Simulation summary

[r²SCAN+rVV10] AgNCl (Fddd, #70): volume of the conventional unit cell = 1113 Å³, number of atoms in the cell = 48